Computed values

Within vdW-DF3-opt1, Pt2B (P63/mmc) is found to have a volume of the unit cell (Z = 2) of 76.44 Å³ and a volume per atom of 12.74 Å³.